Compound; Symmetry; Functional; Result
CdIrLi2 intermetallic; I4/mmm, No. 139; AM05; "unit-cell volume 116.2 Å³; number of formula units Z 2"
BiSbS3; Pnma; r2SCAN+rVV10; "volume of the conventional unit cell 495.8 Å³; number of formula units Z 4"
TaSiCSn; R3m, No. 160; AM05; unit cell volume (hexagonal axes, Z = 3) 202.6 Å³
Fr2InCmCl6; Fm-3m, No. 225; HSEsol; "unit cell volume (40 atoms) 1469 Å³; volume per atom 36.72 Å³"
gold; -; DFT (LDA); "unit cell volume 67.25 Å³; number of atoms in the cell 4"
AlBN2; Amm2, No. 38; rVV10; unit-cell volume (24 atoms) 269.0 Å³
MgZnO2; Cm; SevenNet-l3i5 (machine-learned potential); volume of the unit cell (24 atoms) 295.9 Å³
Zn4STe3; R3m, No. 160; PET-MAD-S 1.6 (machine-learned potential); "unit cell volume (hexagonal axes) 629.5 Å³; number of formula units Z 3; volume per atom 26.23 Å³"
calcium scandium nitride (Ca2Sc3N4); R-3m, No. 166; DFT-PBEsol; unit cell volume (hexagonal axes, 54 atoms) 773.3 Å³
KSc35As28Te14; P-3; DFT-r2SCAN; "cell volume V (Z = 1) 1984 Å³; volume per atom 25.44 Å³"
lithium barium phosphide (LiBaP); P-6m2, No. 187; LAK; "unit cell volume 77.58 Å³; number of formula units Z 1"
Zn5SnS5Se; Pm, No. 6; PET-OMat-S (machine-learned potential); "cell volume 269.5 Å³; number of formula units Z 1"
Mo2RhNi intermetallic; Pmmm, No. 47; PET-OMAD-S (machine-learned potential); cell volume V (4 atoms) 54.17 Å³
Si4C; I-4m2, No. 119; DFT-PBEsol; "conventional cell volume 312.6 Å³; number of atoms in the cell 20"
iridium germanide (Ir7Ge); Fm-3m, No. 225; SevenNet-l3i5 (machine-learned potential); "volume of the conventional unit cell 465.2 Å³; number of atoms in the cell 32"
copper mercury gallium sulfide (CuHg2GaS4); I-42m, No. 121; DFT-r2SCAN; unit-cell volume (16 atoms) 352.8 Å³
KAc2CuSe4; I-42d; r2SCAN+rVV10; "unit cell volume 894.7 Å³; number of atoms in the cell 32"
copper nickel germanide (CuNi2Ge2); Pmma, No. 51; SevenNet-l3i5 (machine-learned potential); conventional cell volume (Z = 2) 132.2 Å³
RbCrSe2; R3m; MACE-MPA-0 (machine-learned potential); "unit cell volume (hexagonal axes, Z = 3) 303.3 Å³; volume per atom 25.28 Å³"
Mg5ZrPd3Zn3 intermetallic; Imm2, No. 44; DFT-HSE06; "unit cell volume (Z = 2) 413.0 Å³; volume per atom 17.21 Å³"
MoPt2Ge3; Pmc21; PET-MAD-S 1.6 (machine-learned potential); conventional cell volume (Z = 2) 191.6 Å³
As2SSe2; C2/m, No. 12; r2SCAN+D3(BJ); "unit cell volume 220.4 Å³; number of atoms in the cell 10"
HfSb2; Pnnm; DFT-r2SCAN; "conventional cell volume 583.2 Å³; number of formula units Z 8"
ordered Cd0.5Zn0.5S; P3m1, No. 156; MACE-MPA-0 (machine-learned potential); unit cell volume (12 atoms) 277.7 Å³